Simulation summary

We ran DFT (r2SCAN) on ordered CaMg1.5Cd0.5 (P63/mmc, No. 194) and found that its product of resistivity and electron mean free path along the least favourable axis is 19.8 ×10⁻¹⁶ Ω m².

When Ca2Ni2Ag (Immm) is calculated with DFT (r2SCAN), the product of resistivity and electron mean free path along the least favourable axis is 21.9 ×10⁻¹⁶ Ω m².

When B2GeNb4Sn (P-6m2, No. 187) is calculated with DFT (r2SCAN), the product of resistivity and electron mean free path along the least favourable axis is 21.2 ×10⁻¹⁶ Ω m².

When PrPdCd (P-62m) is calculated with DFT (r2SCAN), the product of resistivity and electron mean free path along the least favourable axis is 24.5 ×10⁻¹⁶ Ω m².